DFT results

1. CaMgC3 [Pmn21]: LDA cell volume V 140.4 Å³, number of atoms in the cell 10
2. ReNbMo2S8 [P-6m2]: PBE+D3(BJ) cell volume V 210.4 Å³, number of atoms in the cell 12, volume per atom 17.53 Å³
3. CsRbSi2H4 [P1]: mBEEF cell volume V 218.7 Å³, number of atoms in the cell 8
4. NaSrBi [P-62m]: HSEsol cell volume V 292.9 Å³, number of formula units Z 3, volume per atom 32.55 Å³
5. Ga2TeSSe [Cc]: PBEsol+D3(BJ) cell volume V 529.9 Å³, number of formula units Z 4, volume per atom 26.50 Å³
6. Ba3Mg3AsN2H3 [R3]: LAK cell volume V (hexagonal axes, Z = 3) 696.4 Å³
7. HfMo5 [P4/mmm]: r2SCAN-L cell volume V (6 atoms) 99.50 Å³
8. BiCl2F [Pnma]: r2SCAN+rVV10 cell volume V (16 atoms) 354.2 Å³
9. Li8O(BO3)2 [C2/c]: r2SCAN cell volume V 573.9 Å³, number of formula units Z 4, volume per atom 8.440 Å³
10. Sn2Se3 [R-3c]: TM cell volume V (hexagonal axes, Z = 6) 812.1 Å³
11. SnTi2O6 [C2]: WC cell volume V (Z = 2) 301.1 Å³, volume per atom 16.73 Å³
12. Al2VO4 [Imma]: r2SCAN+U cell volume V (Z = 4) 269.1 Å³, volume per atom 9.610 Å³
13. LiCa4B3N6 [Im-3m]: r2SCAN cell volume V 357.3 Å³, number of formula units Z 2
14. GaAl3P3As [Pm]: r2SCAN cell volume V 168.5 Å³, number of formula units Z 1
15. Cd5ZnTe6 [P3m1]: r2SCAN cell volume V 409.5 Å³, number of atoms in the cell 12
16. ScMgIrPd [P4mm]: r2SCAN cell volume V 64.64 Å³, number of formula units Z 1